Computed values

When Ba₃AgO in #12 is calculated with r2SCAN+rVV10, the modulus of rigidity is 4.9 GPa, the modulus of elasticity is 13.5 GPa, the Poisson's ratio ν is 0.38, the density is 4.74 g/cm^3, the K is 17.4 GPa and the A^U is 6.1.
We ran r2SCAN with HSE06 band edges on a N self-interstitial in α-phosphorus(V) nitride in #15 (remark: further charges may be stable) and found that its zero-phonon transition energy for hole capture by the q = -1 defect is 2.67 eV and its ΔE_b (classical, nonradiative hole capture, q = -1) is 0.07 eV.
We ran r2SCAN on ScPdPtZn in I-4m2 and found that its modulus of rigidity is 56.7 GPa, its modulus of elasticity is 152 GPa, its Poisson's ratio ν is 0.34, its density is 10.9 g/cm^3, its K is 156 GPa and its A^U is 1.1.
We ran r2SCAN on Sc₄Ir₅Ga in #123 and found that its lightness in the CIE L*a*b* color space is 76, its CIELAB red-green coordinate a* is -1, its CIELAB b* (+ yellow, − blue) is 14 and its C* (CIELAB color) is 14.